Compound  Method  ρ [g cm⁻³]  experimental value
reidite-type hafnium(IV) silicate  LDA  7.95  density 7.76 g/cm³ (scheelite type)